{"compound": "irarsite (IrAsS)", "space_group": "P213, No. 198", "method": "r2SCAN with spin–orbit coupling", "undoped Seebeck coefficient with scattering by density of states (900 K) [μV/K]": -636}